Calculated properties

With DFT-r2SCAN, we obtain for Hf2Zr2Mn6InGa in R-3m a shear modulus of 75 GPa and a Young's modulus of 178 GPa.